{"formula": "In5AlN6", "sg": "P-4m2, #115", "xc": "PET-OMAD-S (machine-learned potential)", "unit cell volume (12 atoms) [Å³]": 174.8}
{"formula": "PbGeCO", "sg": "P3m1", "xc": "MACE-MPA-0+D3(BJ) (machine-learned potential)", "volume of the unit cell (Z = 1) [Å³]": 62.97, "volume per atom [Å³]": 15.74}
{"formula": "SrCoNi2", "sg": "R-3m, #166", "xc": "LDA", "volume of the unit cell (hexagonal axes) [Å³]": 204.5, "number of atoms in the cell": 12}
{"formula": "2H-aluminum phosphide", "xc": "r2SCAN", "unit cell volume (Z = 2) [Å³]": 81.97, "volume per atom [Å³]": 20.49}
{"formula": "ZrGe", "sg": "Fm-3m", "xc": "PBE", "volume of the unit cell (Z = 4) [Å³]": 164.4}
{"formula": "FeIr8", "sg": "I4/mmm", "xc": "r2SCAN", "cell volume [Å³]": 252.2, "number of formula units Z": 2}
{"formula": "Hf6Ta4Co7", "sg": "I4/mmm, #139", "xc": "r2SCAN", "volume of the unit cell (34 atoms) [Å³]": 549.1, "volume per atom [Å³]": 16.15}
{"formula": "Al3InP4", "sg": "P-43m, #215", "xc": "PET-OMat-S (machine-learned potential)", "conventional cell volume [Å³]": 176.9, "number of atoms in the cell": 8}